DFT results

1. Cu2MoO4 in Pn-3m: HSE06 cell volume (14 atoms) 551.7 Å³, volume per atom 39.41 Å³
2. body-centered cubic Ru: r²SCAN cell volume 27.95 Å³, number of atoms in the cell 2
3. Cu3AsS4 in I-42m: PBEsol unit-cell volume (16 atoms) 285.1 Å³
4. manganese chloride (MnCl2) in P4/nbm: PBEsol unit cell volume (12 atoms) 245.2 Å³, volume per atom 20.43 Å³
5. lithium hafnium oxide (Li8HfO6) in R-3: PET-OMat-S+D3(BJ) (machine-learned potential) volume of the conventional unit cell (hexagonal axes, 45 atoms) 385.7 Å³
6. ZrTiSe4 in P2/m: r2SCAN+rVV10 cell volume V 143.1 Å³, number of formula units Z 1
7. Sr3Au4Sn4 intermetallic in Immm: r²SCAN unit cell volume 565.8 Å³, number of formula units Z 2
8. CoCu2In in P4/mmm: PBEsol unit cell volume (Z = 1) 52.06 Å³
9. MgCd3STe3 in P3m1: HSE06 cell volume 256.6 Å³, number of atoms in the cell 8
10. CoSn4 in Fdd2: r²SCAN cell volume 955.2 Å³, number of atoms in the cell 40
11. strontium zirconium oxide (Sr6ZrO8) in Fm-3m: SevenNet-l3i5 (machine-learned potential) unit cell volume (Z = 4) 1071 Å³
12. Sc4IrB2As in I4/mcm: r²SCAN volume of the unit cell 505.6 Å³, number of atoms in the cell 32, volume per atom 15.80 Å³